When a film of Yb on GaAs(001) is calculated with r2SCAN, the interface energy is -2.67 J/m2.
We ran r2SCAN on a film of Au on AlSb(001) and found that its interface energy is -0.193 J/m2.
When Cr3Si on O-terminated diamond(001) is calculated with r2SCAN, the interface energy is -0.82 J/m2.
When YAs on CdTe(001) is calculated with r2SCAN, the interface energy is -0.02 J/m2.
We ran r2SCAN on a film of Sn on In$_{2}$AsP(001) and found that its interface energy is 0.339 J/m2.
When Pt2Ge on ZnO(10-10) is calculated with r2SCAN, the interface energy is 1.01 J/m2.
When YSi on AlP(110) is calculated with r2SCAN, the interface energy is -0.34 J/m2.
When LaIr5 on AlN(0001) is calculated with r2SCAN, the interface energy is 1.32 J/m2.